crystal	symmetry	theory	result
Ca3Al2O6	P1	HSE06	unit cell volume 456.7 Å³; number of formula units Z 3; volume per atom 13.84 Å³
MoWO6	No. 38	r2SCAN	unit cell volume 225.6 Å³; number of formula units Z 2